formula & space group & theory & remark & magnetic moment [μB/formula unit] \\
\hline
rhombohedral RhCo & R$\bar{3}$m, No. 166 & DFT-PBE & another spin order may be lower & 2.30 \\